## Sc3PdGa2 (P4/mmm), (101) surface, 12.6 Å film
MS0 results
work function: 3.39 eV

## Ag1 Cu4 Tb1 (F-43m, no. 216), (110) face, top layer a half layer of Cu, then TbCu2Ag
DFT-r2SCAN results
work function: 4.14 eV